DFT results

- AgCN₄H₄ (#2), holes: r2SCAN + spin-orbit coupling thermoelectric power at 600 K and a carrier density of 1e+18 cm⁻³ 680 μV/K, thermoelectric power at 600 K and a carrier density of 1e+19 cm⁻³ 481 μV/K, thermoelectric power at 600 K and a carrier density of 1e+20 cm⁻³ 285 μV/K, thermoelectric power at 600 K and a carrier density of 1e+21 cm⁻³ 105 μV/K
- CuCsS₄ (#19), holes: HSE06 + spin-orbit coupling (remark: The holes are so heavy that they may hop rather than move in bands, which the calculation assumes) thermoelectric power at 600 K and a carrier density of 1e+18 cm⁻³ 803 μV/K, thermoelectric power at 600 K and a carrier density of 1e+19 cm⁻³ 605 μV/K, thermoelectric power at 600 K and a carrier density of 1e+20 cm⁻³ 407 μV/K, thermoelectric power at 600 K and a carrier density of 1e+21 cm⁻³ 212 μV/K
- Mo2TeSe2S (P3m1), holes: r2SCAN + spin-orbit coupling (remark: The undoped crystal's own electrons and holes change the coefficient by 10 μV/K or more up to 10²⁰ per cm³ at 300 K, up to 10²⁰ at 600 K and up to 10²¹ at 900 K, and the second set's often at heavier doping and lower temperature too. Those values hang on the overlap, and on giving electrons and holes the same relaxation time. r2SCAN can close a real gap. HSE06 gives these bands no gap) thermoelectric power at 600 K and a carrier density of 1e+20 cm⁻³ 42 μV/K, thermoelectric power at 600 K and a carrier density of 1e+21 cm⁻³ 45 μV/K
- Al₃AgAs₂Se₂ (#115), electrons: r2SCAN + spin-orbit coupling thermoelectric power at 600 K and a carrier density of 1e+18 cm⁻³ -411 μV/K, thermoelectric power at 600 K and a carrier density of 1e+19 cm⁻³ -237 μV/K, thermoelectric power at 600 K and a carrier density of 1e+20 cm⁻³ -137 μV/K
- Mg14CdZnO16 (Pmmm), holes: r2SCAN + spin-orbit coupling thermoelectric power at 600 K and a carrier density of 1e+18 cm⁻³ 588 μV/K, thermoelectric power at 600 K and a carrier density of 1e+19 cm⁻³ 390 μV/K, thermoelectric power at 600 K and a carrier density of 1e+20 cm⁻³ 192 μV/K, thermoelectric power at 600 K and a carrier density of 1e+21 cm⁻³ 31 μV/K
- YAM (Al₂Y₄O₉), electrons: r2SCAN + spin-orbit coupling thermoelectric power at 600 K and a carrier density of 1e+18 cm⁻³ -496 μV/K, thermoelectric power at 600 K and a carrier density of 1e+19 cm⁻³ -300 μV/K, thermoelectric power at 600 K and a carrier density of 1e+20 cm⁻³ -127 μV/K
- SnTi₂CaO₆ (#38), holes: r2SCAN + spin-orbit coupling thermoelectric power at 600 K and a carrier density of 1e+18 cm⁻³ 653 μV/K, thermoelectric power at 600 K and a carrier density of 1e+19 cm⁻³ 455 μV/K, thermoelectric power at 600 K and a carrier density of 1e+20 cm⁻³ 259 μV/K, thermoelectric power at 600 K and a carrier density of 1e+21 cm⁻³ 92 μV/K
- ordered ZnTe₀.₇₅Se₀.₂₅ (#215), holes: r2SCAN + spin-orbit coupling thermoelectric power at 600 K and a carrier density of 1e+18 cm⁻³ 559 μV/K, thermoelectric power at 600 K and a carrier density of 1e+19 cm⁻³ 362 μV/K, thermoelectric power at 600 K and a carrier density of 1e+20 cm⁻³ 179 μV/K, thermoelectric power at 600 K and a carrier density of 1e+21 cm⁻³ 65 μV/K